Simulation summary

RuTa$_{2}$B$_{2}$ [P4/mbm]
functional: r²SCAN
L*: 78
color coordinate a*: -1
b*: 6
chroma (C*$_{ab}$): 6

C15 W$_{2}$Zr
functional: r²SCAN
L*: 82
color coordinate a*: -1
b*: 0.00
chroma (C*$_{ab}$): 1